tetragonal ZnRh5Mg2Si2 (P4/mbm); r2SCAN meta-GGA; ħω_p: 2.84 eV; root-mean-square Fermi velocity: 4.15 ×10⁵ m/s; ρ_0 × λ: 29.2 ×10⁻¹⁶ Ω m²; lowest plasma frequency ω_p: 2.11 eV; largest intraband plasma frequency: 3.91 eV; resistivity–mean free path product along the best axis: 15.7 ×10⁻¹⁶ Ω m²
monoclinic NbAgTe2 (Cm); r2SCAN+rVV10; ħω_p: 1.66 eV; root-mean-square Fermi velocity: 3.31 ×10⁵ m/s; ρ_0 × λ: 64.8 ×10⁻¹⁶ Ω m²; lowest plasma frequency ω_p: 0.87 eV; largest intraband plasma frequency: 2.32 eV; resistivity–mean free path product along the best axis: 38.6 ×10⁻¹⁶ Ω m²
orthorhombic BiAu5Sr6 (Cmmm); r2SCAN meta-GGA; ħω_p: 3.24 eV; root-mean-square Fermi velocity: 4.60 ×10⁵ m/s; ρ_0 × λ: 23.5 ×10⁻¹⁶ Ω m²; lowest plasma frequency ω_p: 2.81 eV; largest intraband plasma frequency: 3.57 eV; resistivity–mean free path product along the best axis: 19.4 ×10⁻¹⁶ Ω m²
C15 Ru2La; r2SCAN meta-GGA; ħω_p: 3.17 eV; root-mean-square Fermi velocity: 2.58 ×10⁵ m/s; ρ_0 × λ: 14.2 ×10⁻¹⁶ Ω m²
orthorhombic GaVTi6 (Amm2); r2SCAN meta-GGA; ħω_p: 1.61 eV; root-mean-square Fermi velocity: 1.47 ×10⁵ m/s; ρ_0 × λ: 31.0 ×10⁻¹⁶ Ω m²; lowest plasma frequency ω_p: 1.32 eV; largest intraband plasma frequency: 1.85 eV; resistivity–mean free path product along the best axis: 23.1 ×10⁻¹⁶ Ω m²
tetragonal HfGaTe (P4/nmm); r2SCAN meta-GGA; ħω_p: 4.63 eV; root-mean-square Fermi velocity: 6.57 ×10⁵ m/s; ρ_0 × λ: 16.7 ×10⁻¹⁶ Ω m²; lowest plasma frequency ω_p: 2.71 eV; largest intraband plasma frequency: 5.34 eV; resistivity–mean free path product along the best axis: 13.1 ×10⁻¹⁶ Ω m²
orthorhombic Sn2LaCa3 (Pmc21); r2SCAN meta-GGA; ħω_p: 1.29 eV; root-mean-square Fermi velocity: 2.20 ×10⁵ m/s; ρ_0 × λ: 70.1 ×10⁻¹⁶ Ω m²; lowest plasma frequency ω_p: 0.99 eV; largest intraband plasma frequency: 1.46 eV; resistivity–mean free path product along the best axis: 56.7 ×10⁻¹⁶ Ω m²
orthorhombic ZnPtMg3 (Pmmn); r2SCAN meta-GGA; ħω_p: 6.60 eV; root-mean-square Fermi velocity: 9.00 ×10⁵ m/s; ρ_0 × λ: 10.7 ×10⁻¹⁶ Ω m²; lowest plasma frequency ω_p: 6.18 eV; largest intraband plasma frequency: 6.96 eV; resistivity–mean free path product along the best axis: 9.62 ×10⁻¹⁶ Ω m²
tetragonal Zn2La3Ca (P4/mmm); r2SCAN meta-GGA; ħω_p: 2.36 eV; root-mean-square Fermi velocity: 3.22 ×10⁵ m/s; ρ_0 × λ: 33.5 ×10⁻¹⁶ Ω m²; lowest plasma frequency ω_p: 0.92 eV; largest intraband plasma frequency: 2.82 eV; resistivity–mean free path product along the best axis: 24.4 ×10⁻¹⁶ Ω m²
tetragonal Al2ZnPtY (I4mm); r2SCAN meta-GGA; ħω_p: 5.37 eV; root-mean-square Fermi velocity: 6.87 ×10⁵ m/s; ρ_0 × λ: 12.3 ×10⁻¹⁶ Ω m²; lowest plasma frequency ω_p: 4.86 eV; largest intraband plasma frequency: 5.61 eV; resistivity–mean free path product along the best axis: 11.1 ×10⁻¹⁶ Ω m²
trigonal Ga3Co2 (P-3m1); r2SCAN meta-GGA; ħω_p: 4.74 eV; root-mean-square Fermi velocity: 4.30 ×10⁵ m/s; ρ_0 × λ: 11.0 ×10⁻¹⁶ Ω m²; lowest plasma frequency ω_p: 4.08 eV; largest intraband plasma frequency: 5.03 eV; resistivity–mean free path product along the best axis: 9.61 ×10⁻¹⁶ Ω m²
orthorhombic Ni2VTi3 (Pmma); r2SCAN meta-GGA; ħω_p: 2.08 eV; root-mean-square Fermi velocity: 1.64 ×10⁵ m/s; ρ_0 × λ: 20.8 ×10⁻¹⁶ Ω m²; lowest plasma frequency ω_p: 1.82 eV; largest intraband plasma frequency: 2.35 eV; resistivity–mean free path product along the best axis: 16.3 ×10⁻¹⁶ Ω m²
orthorhombic PdNi5P2 (Immm); r2SCAN meta-GGA; ħω_p: 3.11 eV; root-mean-square Fermi velocity: 2.70 ×10⁵ m/s; ρ_0 × λ: 16.2 ×10⁻¹⁶ Ω m²; lowest plasma frequency ω_p: 2.71 eV; largest intraband plasma frequency: 3.54 eV; resistivity–mean free path product along the best axis: 14.7 ×10⁻¹⁶ Ω m²
K2Hg7 (P-3m1); r2SCAN meta-GGA; ħω_p: 3.97 eV; root-mean-square Fermi velocity: 7.60 ×10⁵ m/s; ρ_0 × λ: 24.5 ×10⁻¹⁶ Ω m²; lowest plasma frequency ω_p: 3.78 eV; largest intraband plasma frequency: 4.06 eV; resistivity–mean free path product along the best axis: 24.5 ×10⁻¹⁶ Ω m²
MnFeB (Cmcm); r2SCAN meta-GGA; ħω_p: 4.04 eV; root-mean-square Fermi velocity: 3.68 ×10⁵ m/s; ρ_0 × λ: 11.8 ×10⁻¹⁶ Ω m²; lowest plasma frequency ω_p: 3.34 eV; largest intraband plasma frequency: 4.44 eV; resistivity–mean free path product along the best axis: 9.50 ×10⁻¹⁶ Ω m²
cubic InRu4Sb12 (Im-3); r2SCAN meta-GGA; ħω_p: 2.01 eV; root-mean-square Fermi velocity: 1.96 ×10⁵ m/s; ρ_0 × λ: 27.4 ×10⁻¹⁶ Ω m²
orthorhombic Rb2Cs5OCl (Cmc21); r2SCAN+rVV10; ħω_p: 2.11 eV; root-mean-square Fermi velocity: 4.81 ×10⁵ m/s; ρ_0 × λ: 55.1 ×10⁻¹⁶ Ω m²; lowest plasma frequency ω_p: 1.22 eV; largest intraband plasma frequency: 2.92 eV; resistivity–mean free path product along the best axis: 29.9 ×10⁻¹⁶ Ω m²
Cu3MgFe4O12 (Im-3); r2SCAN+U; ħω_p: 1.01 eV; root-mean-square Fermi velocity: 2.22 ×10⁵ m/s; ρ_0 × λ: 109 ×10⁻¹⁶ Ω m²; spin polarisation of the current: 100 %
Ti3In (Pm-3n); r2SCAN meta-GGA; ħω_p: 1.98 eV; root-mean-square Fermi velocity: 1.53 ×10⁵ m/s; ρ_0 × λ: 21.4 ×10⁻¹⁶ Ω m²
monoclinic Ag5Rh2Ba4 (P2/m); r2SCAN meta-GGA; ħω_p: 2.93 eV; root-mean-square Fermi velocity: 4.09 ×10⁵ m/s; ρ_0 × λ: 24.8 ×10⁻¹⁶ Ω m²; lowest plasma frequency ω_p: 2.30 eV; largest intraband plasma frequency: 3.42 eV; resistivity–mean free path product along the best axis: 18.4 ×10⁻¹⁶ Ω m²
CaLa2Mg5 (I4/mmm); r2SCAN meta-GGA; ħω_p: 3.03 eV; root-mean-square Fermi velocity: 3.58 ×10⁵ m/s; ρ_0 × λ: 21.2 ×10⁻¹⁶ Ω m²; lowest plasma frequency ω_p: 2.50 eV; largest intraband plasma frequency: 3.27 eV; resistivity–mean free path product along the best axis: 18.7 ×10⁻¹⁶ Ω m²
BaMn2Al9 (P6/mmm); r2SCAN meta-GGA; ħω_p: 3.44 eV; root-mean-square Fermi velocity: 5.79 ×10⁵ m/s; ρ_0 × λ: 25.2 ×10⁻¹⁶ Ω m²; lowest plasma frequency ω_p: 3.19 eV; largest intraband plasma frequency: 3.91 eV; resistivity–mean free path product along the best axis: 20.1 ×10⁻¹⁶ Ω m²
tetragonal Sn7MgBa2 (P-4m2); r2SCAN meta-GGA; ħω_p: 3.59 eV; root-mean-square Fermi velocity: 6.49 ×10⁵ m/s; ρ_0 × λ: 26.7 ×10⁻¹⁶ Ω m²; lowest plasma frequency ω_p: 2.23 eV; largest intraband plasma frequency: 4.10 eV; resistivity–mean free path product along the best axis: 21.7 ×10⁻¹⁶ Ω m²
tetragonal Al2GaPtBa (I4mm); r2SCAN meta-GGA; ħω_p: 4.72 eV; root-mean-square Fermi velocity: 6.66 ×10⁵ m/s; ρ_0 × λ: 15.4 ×10⁻¹⁶ Ω m²; lowest plasma frequency ω_p: 4.35 eV; largest intraband plasma frequency: 4.89 eV; resistivity–mean free path product along the best axis: 13.6 ×10⁻¹⁶ Ω m²
monoclinic Bi2ZnPd8 (C2/m); r2SCAN meta-GGA; ħω_p: 3.91 eV; root-mean-square Fermi velocity: 4.81 ×10⁵ m/s; ρ_0 × λ: 16.5 ×10⁻¹⁶ Ω m²; lowest plasma frequency ω_p: 3.55 eV; largest intraband plasma frequency: 4.16 eV; resistivity–mean free path product along the best axis: 15.1 ×10⁻¹⁶ Ω m²
tetragonal ordered Ta0.8Nb0.2 (I4/m); r2SCAN meta-GGA; ħω_p: 7.66 eV; root-mean-square Fermi velocity: 5.64 ×10⁵ m/s; ρ_0 × λ: 4.92 ×10⁻¹⁶ Ω m²; lowest plasma frequency ω_p: 7.39 eV; largest intraband plasma frequency: 8.17 eV; resistivity–mean free path product along the best axis: 4.21 ×10⁻¹⁶ Ω m²
orthorhombic Ca5Ba6 (Immm); r2SCAN meta-GGA; ħω_p: 1.31 eV; root-mean-square Fermi velocity: 2.39 ×10⁵ m/s; ρ_0 × λ: 74.2 ×10⁻¹⁶ Ω m²; lowest plasma frequency ω_p: 1.12 eV; largest intraband plasma frequency: 1.55 eV; resistivity–mean free path product along the best axis: 54.8 ×10⁻¹⁶ Ω m²
tetragonal ordered Ba2Mg0.5Zn0.5 (P4/mmm); r2SCAN meta-GGA; ħω_p: 2.58 eV; root-mean-square Fermi velocity: 3.55 ×10⁵ m/s; ρ_0 × λ: 27.9 ×10⁻¹⁶ Ω m²; lowest plasma frequency ω_p: 1.41 eV; largest intraband plasma frequency: 2.99 eV; resistivity–mean free path product along the best axis: 21.3 ×10⁻¹⁶ Ω m²
monoclinic In3Rh2Ba4 (C2/m); r2SCAN meta-GGA; ħω_p: 2.41 eV; root-mean-square Fermi velocity: 3.60 ×10⁵ m/s; ρ_0 × λ: 32.7 ×10⁻¹⁶ Ω m²; lowest plasma frequency ω_p: 1.85 eV; largest intraband plasma frequency: 3.04 eV; resistivity–mean free path product along the best axis: 21.9 ×10⁻¹⁶ Ω m²
Hf4Ta2C3As3 (C2/c); r2SCAN meta-GGA; ħω_p: 3.41 eV; root-mean-square Fermi velocity: 5.34 ×10⁵ m/s; ρ_0 × λ: 23.0 ×10⁻¹⁶ Ω m²; lowest plasma frequency ω_p: 2.48 eV; largest intraband plasma frequency: 3.80 eV; resistivity–mean free path product along the best axis: 18.4 ×10⁻¹⁶ Ω m²
triclinic Ga2Mg13 (P-1); r2SCAN meta-GGA; ħω_p: 4.98 eV; root-mean-square Fermi velocity: 7.64 ×10⁵ m/s; ρ_0 × λ: 16.2 ×10⁻¹⁶ Ω m²; lowest plasma frequency ω_p: 4.30 eV; largest intraband plasma frequency: 5.34 eV; resistivity–mean free path product along the best axis: 14.2 ×10⁻¹⁶ Ω m²
tetragonal AlIr2Mg (P4/mmm); r2SCAN meta-GGA; ħω_p: 7.12 eV; root-mean-square Fermi velocity: 11.1 ×10⁵ m/s; ρ_0 × λ: 10.9 ×10⁻¹⁶ Ω m²; lowest plasma frequency ω_p: 6.69 eV; largest intraband plasma frequency: 7.33 eV; resistivity–mean free path product along the best axis: 10.3 ×10⁻¹⁶ Ω m²